First-principles data

According to r2SCAN, Pd8BiSe2 in P-1 has a conventional cell volume (11 atoms) of 186.2 Å³.

According to r2SCAN+U, iron(II) molybdate in P-1 has a cell volume (12 atoms) of 131.4 Å³ and a volume per atom of 10.95 Å³.

At the r2SCAN level, LaAsBr6 in P3 shows a unit cell volume (Z = 1) of 286.1 Å³.

According to PET-OMat-S (machine-learned potential), Pt2Fe5Pd in I4/mmm has a cell volume of 215.4 Å³ and a number of formula units Z of 2.

At the PET-MAD-S 1.6 (machine-learned potential) level, LaLiCu2Ni2 in P-3m1 shows a unit cell volume of 94.47 Å³ and a number of formula units Z of 1.

At the HSE06 level, Li2CdSiTe4 in I-42m shows a unit cell volume of 487.0 Å³, a number of atoms in the cell of 16 and a volume per atom of 30.44 Å³.

According to SevenNet-0 (machine-learned potential), RuCo3 in P-6m2 has a unit-cell volume (4 atoms) of 47.65 Å³.

At the r2SCAN level, Rh2As in Fm-3m shows a cell volume of 184.3 Å³ and a number of formula units Z of 4.

According to PBEsol, InAlP2 in P-4m2 has a cell volume of 182.2 Å³ and a number of formula units Z of 2.

At the revPBE+D3 level, Pb2VO2(SeO3)2Cl in P2_1 (remark: D3 may have made this false) shows a unit cell volume (Z = 2) of 449.1 Å³.

At the r2SCAN level, MnCoZn6 in Fm-3m shows a unit cell volume of 424.7 Å³, a number of atoms in the cell of 32 and a volume per atom of 13.27 Å³.

At the PBE level, MgTiCu2 in P4/mmm shows a unit-cell volume of 60.75 Å³, a number of formula units Z of 1 and a volume per atom of 15.19 Å³.

At the PET-MAD-S 1.6 (machine-learned potential) level, PbZrO3 in Amm2 shows a volume of the conventional unit cell of 146.4 Å³ and a number of formula units Z of 2.

According to HISS, CsNaK2I4 in P2/m has a volume of the conventional unit cell of 367.6 Å³ and a number of formula units Z of 1.

According to HISS, TaRu2Al5 in I4/mmm has a cell volume of 234.8 Å³ and a number of atoms in the cell of 16.

According to PET-OMAD-S (machine-learned potential), Pt8Ag in I4/mmm has a unit cell volume of 275.4 Å³ and a number of atoms in the cell of 18.

According to r2SCAN, TaMo2O6 in P4_2/mnm has a cell volume (Z = 2) of 207.7 Å³.

According to r2SCAN, Mg2Zn6SeSTe6 in Cm has a unit cell volume of 882.6 Å³ and a number of atoms in the cell of 32.

According to r2SCAN+rVV10, Ba8AsP3I4 in R-3m has a volume of the conventional unit cell (hexagonal axes, 48 atoms) of 1932 Å³.

According to GFN1-xTB (tight binding), AgCuCl2 in P3m1 has a unit cell volume of 94.78 Å³, a number of formula units Z of 1 and a volume per atom of 23.69 Å³.

At the r2SCAN+rVV10 level, K2Ca3Cl8 in C2/m shows a volume of the conventional unit cell (26 atoms) of 801.1 Å³.

According to r2SCAN, Mg2MnN3 in Cmc2_1 has a cell volume (Z = 4) of 280.6 Å³ and a volume per atom of 11.69 Å³.

At the r2SCAN+rVV10 level, CsBi2CuS4 in R3m shows a unit-cell volume (hexagonal axes) of 614.4 Å³ and a number of formula units Z of 3.

According to SevenNet-l3i5 (machine-learned potential), Co8N in Fm-3m has a unit cell volume of 375.4 Å³ and a number of atoms in the cell of 36.